* tetragonal Al₅Co₄W [P4/mmm]: r2SCAN (remark: another spin order may be lower) magnetic moment 1.03 μB/formula unit
* RuCrO4 [Pc]: r2SCAN net moment 0.00 μB per formula unit